DFT results

## Cu₃PSe₃S (Cm), interstitial H (Hᵢ), defect formation energy minimized over growth conditions
r2SCAN with HSE06 band edges results
defect formation energy of the +1 charge state for EF at the valence band edge: 1.20 eV
defect formation energy of the 0 charge state for EF at the valence band edge: 2.09 eV
defect formation energy of the -1 charge state for EF at the valence band edge: 2.21 eV

## Ni₂Mo₃O₈ (P6₃mc)
r2SCAN+U results
S11 + S12 at 0 K: 2.52 1/TPa
elastic compliance constant s13 at T = 0 K: -1.14 1/TPa
elastic compliance constant s33 at T = 0 K: 4.93 1/TPa

## Cs₃PdAu₂Br₉ (P3̄m1)
r2SCAN+rVV10 results
spectral extent of optical hyperbolicity: 0.00 eV
mean imaginary dielectric constant ε₂ due to interband transitions at wavelengths of 800 to 2500 nm: 8.5

## Sc₄GeS₂(130) surface (Cmcm), top layer ScGe, then 2 Sc
r2SCAN meta-GGA results
work function: 3.46 eV

## Cr3Si-type V₃Ni, isolated Si solute atom
r2SCAN meta-GGA results
remark: it replaces Ni
dissolution enthalpy under solute-saturated conditions: -0.01 eV
volume difference relative to the pure host: 0.3 Å³ per solute atom

## Sc₂InS (R3m)
r2SCAN meta-GGA results
principal EFG component Vzz at the In site: -25.4 ×10²¹ V/m²
η of the EFG at In: 0.00
magnitude of the In quadrupole coupling constant: 475 MHz
maximum indium nuclear quadrupole resonance (NQR) frequency: 79.1 MHz
principal EFG component Vzz at the S site: 0.53 ×10²¹ V/m²
η of the EFG at S: 0.00

## CuAgSbO₃ (Pc), at p = 5 GPa
r2SCAN meta-GGA results
atomic volume: 12.6 Å³ per atom

## NaMgIrH6 (P-43m)
r2SCAN meta-GGA results
n(Ir 5d) per atom summed over filled states: 8.2
barycentre of the filled part of the Ir 5d band referenced to the valence band edge Ev: -1.38 eV
n(H 1s) per atom summed over filled states: 1.3
barycentre of the filled part of the H 1s band referenced to the valence band edge Ev: -2.45 eV

## K2VCl6 (Immm)
r2SCAN+U+rVV10 results
VBM offset between the two spin channels: 0.36 eV
conduction band edge splitting ΔEc between spin channels: 0.82 eV

## SrCaAg₂P₂ (P3̄m1), calculated at 300 K
r2SCAN meta-GGA results
size of cubic forces relative to harmonic forces in per cent for classical thermal motion: 21
percentage of the inverse lifetime of heat-carrying phonons due to four-phonon collisions: 14
wave-like tunneling share of κL in percent: 5

## Ga₅NP₃As (Imm2)
B3PW91 results
calculated electronic band gap: 1.65 eV

## PdF3 (P321)
r2SCAN meta-GGA results
Curie point temperature: 170 K
MFA critical temperature Tc: 218 K
magnon energy bandwidth: 518 meV
experiment: PdF3 (R-3): Curie temperature 10 K

## yttrium gallium garnet (Y₃Ga₅O₁₂)
PBE+D3 results
formation energy from the elements: -2.62 eV per atom

## La₃PuO₇ (Cmcm)
r2SCAN+U results
energy above the hull (EAH): 0.0 meV/atom
density: 7.23 g/cc

## LaTiAl2O6 (P-3m1)
MS0 results
DOS within ~0.2 eV of EF: 0.321 states/eV per atom
spin polarization P close to the Fermi level: 100 %
largest local magnetic moment (spin contribution): 0.921 μB

## Sc5Bi2As (Pnma)
r2SCAN meta-GGA results
net spin moment with SOC: 0.80 μB per formula unit

## Cs₃KCu₂F₉ (P3̄m1)
r2SCAN shifted to the HSE06 gap results
RI at 589 nm (polarization ⊥ c): 1.68
index of refraction along c at a wavelength of 589 nm: 1.70

## P-6m2 MoC(10-10) on Fm-3m Li2S(111)
r2SCAN+rVV10 with HSE06 band edges results
remark: this method failed a lab check: a barrier's change between two metals on one substrate
barrier height ΦBn: 3.46 eV
barrier height ΦBp: 0.86 eV

## Na₃BaYb₂BiSb₂ (Amm2)
r2SCAN+rVV10 results
mean Bader charge on sodium atoms: 0.77 e
mean Bader charge on barium atoms: 1.19 e
mean Bader charge on ytterbium atoms: 1.31 e
mean Bader charge on bismuth atoms: -2.06 e
mean Bader charge on antimony atoms: -2.03 e

## Y₃CuGeS₇ (P6₃)
r2SCAN meta-GGA results
K0: 66 GPa

## X1 phase Y₂SiO₅, O vacancy (VO), site 4e, (x, y, z) = (0.29, 0.07, 0.34), μ limit with the lowest defect E_form
r2SCAN with HSE06 band edges results
defect formation energy of the +2 charge state for EF at the valence band edge: -5.90 eV
defect formation energy of the +1 charge state for EF at the valence band edge: -1.81 eV
defect formation energy of the 0 charge state for EF at the valence band edge: 1.37 eV
defect formation energy of the -1 charge state for EF at the valence band edge: 7.23 eV
defect formation energy of the -2 charge state for EF at the valence band edge: 13.35 eV

## Ag₂SeO₃ (P2₁/c), substitutional N on the O site (NO), crystallographic site 4e, x/a = 0.31, y/b = 0.22, z/c = 0.81
r2SCAN with HSE06 band edges results
N_unpaired (q = +1): 2
N_unpaired (q = 0): 1
N_unpaired (q = -1): 0.00

## Zn₂SnPbAs₂Sb₂ (C2)
DFT (PBEsol) results
calculated electronic band gap: 0.00 eV

## Ba2NdRuO6 (Fm-3m)
r2SCAN meta-GGA results
magnitude of the Ru quadrupole coupling constant: 0.285 MHz
maximum ruthenium nuclear quadrupole resonance (NQR) frequency: 0.085 MHz
principal EFG component Vzz at the O site: 4.44 ×10²¹ V/m²
η of the EFG at O: 0.04
magnitude of the O quadrupole coupling constant: 2.75 MHz
maximum oxygen nuclear quadrupole resonance (NQR) frequency: 0.825 MHz